{"formula": "Ba2AcZr3AsO8", "sg": "P4/nmm", "xc": "r2SCAN meta-GGA", "magnetic moment [μB/formula unit]": 0.00}
{"formula": "AgCuMn2O4", "sg": "P63/mmc", "xc": "PBE+U", "remark": "another spin order may be lower", "magnetic moment [μB/formula unit]": 8.0}
{"formula": "VNi3N", "sg": "Pm-3m", "xc": "revPBE", "remark": "another spin order may be lower", "net moment [μB/formula unit]": 2.73}
{"formula": "CsBiO3", "sg": "R-3", "xc": "r2SCAN meta-GGA", "net magnetic moment [μB/formula unit]": 0.00}
{"formula": "IrCo2Ni2", "sg": "P4/n", "xc": "DFT-LDA", "remark": "another spin order may be lower", "magnetic moment [μB per formula unit]": 3.74}
{"formula": "Fe3CoPd3", "sg": "Cm", "xc": "DFT (PBEsol)", "remark": "another spin order may be lower", "net magnetic moment per formula unit [μB]": 11.10}
{"formula": "Fe8CoNi3", "sg": "C2/m", "xc": "DFT (PBEsol)", "remark": "another spin order may be lower", "total spin moment [μB/formula unit]": 24.73}
{"formula": "LiLa4Au2As8", "sg": "P1", "xc": "r2SCAN meta-GGA", "total magnetic moment [μB per formula unit]": 0.00}